Task: estimate the SOGGA result for CaSF [C2/m].
Answer: G_VRH 14.89 GPa, polycrystalline Young's modulus (Hill) 41.52 GPa and ν_H 0.395

Task: estimate the PET-OMAD-S (machine-learned potential) result for MgHg₂Be₂Te₅ [R3m].
Answer: G_VRH 15.54 GPa, polycrystalline Young's modulus (Hill) 41.72 GPa, C11 63.07 GPa, C12 30.00 GPa, C13 32.08 GPa and C33 88.49 GPa